Simulation summary

Zr3Co on AlN(0001); r²SCAN; interface energy 1.40 J/m²
Zr5Ge2Sb2 (Cmcm); r²SCAN; density 7.60 g/cm³; energy above competing phases 2 meV/atom; cohesive energy 5.49 eV/atom; states at Fermi level 0.38 per eV per atom